Computed values

Within HSE06, Sc on Ga's site next to Sc on Ga's site in wurtzite GaN [P63mc] is found to have a net spin moment (charge 0) of 0 μB.

Within HSE06, B on Si's site next to a vacancy of O in alpha-quartz SiO2 [P3221] is found to have a net spin moment (charge +1) of 0 μB, a net spin moment (charge 0) of 1 μB and a net spin moment (charge -1) of 0 μB.

Within HSE06, Mg replacing Ga complexed with F replacing O in monoclinic gallium(III) oxide is found to have a net spin moment (charge +1) of 1 μB and a net spin moment (charge 0) of 0 μB.

Y replacing Zr complexed with La replacing Hf in HZO [Pc, #7] (ordered alloy) was studied in HSE06 (remark: the host may rearrange around La_Hf–Y_Zr(+2)), where its net spin moment (charge +2) equals 2 μB.

Within HSE06, a missing Ga atom complexed with O replacing P in cubic gallium(III) phosphide is found to have a net spin moment (charge 0) of 2 μB, a net spin moment (charge -1) of 1 μB and a net spin moment (charge -2) of 0 μB.

A missing Al atom complexed with Zr replacing Al in wurtzite aluminum nitride was studied in HSE06 (remark: another spin is within 0.1 eV), where its net spin moment (charge +2) equals 2 μB and its net spin moment (charge +1) equals 3 μB.

An In-vacancy complex in diamond cubic silicon was studied in HSE06, where its net spin moment (charge +1) equals 0 μB, its net spin moment (charge 0) equals 1 μB, its net spin moment (charge -1) equals 2 μB and its net spin moment (charge -2) equals 1 μB.

Si on In's site next to Zn on In's site in zinc-blende InP [F-43m] was studied in HSE06, where its net spin moment (charge 0) equals 0 μB.

Within HSE06, a missing O atom complexed with Sn replacing Zn in B4 zinc(II) oxide is found to have a net spin moment (charge +2) of 0 μB.

Within HSE06, Sr replacing Hf complexed with Al replacing Hf in monoclinic hafnia [P21/c, #14] (remark: the host may rearrange around Al_Hf–Sr_Hf(+1); a lower state of Al_Hf–Sr_Hf(+1) may be missing) is found to have a net spin moment (charge +1) of 2 μB.

Within HSE06, a H interstitial complexed with Zn replacing Cu in copper(I) oxide [Pn-3m, #224] is found to have a net spin moment (charge +2) of 0 μB, a net spin moment (charge +1) of 1 μB, a net spin moment (charge 0) of 0 μB and a net spin moment (charge -1) of 1 μB.

Mg on Ti's site next to a vacancy of O in rutile TiO2 [P42/mnm] was studied in HSE06 (remark: sensitive to the host's soft mode), where its net spin moment (charge 0) equals 0 μB and its net spin moment (charge -1) equals 1 μB.

Ca on Zr's site next to La on Zr's site in monoclinic ZrO2 [P21/c] was studied in HSE06 (remark: the host may rearrange around Ca_Zr–La_Zr(+2); another spin is within 0.1 eV), where its net spin moment (charge +2) equals 1 μB.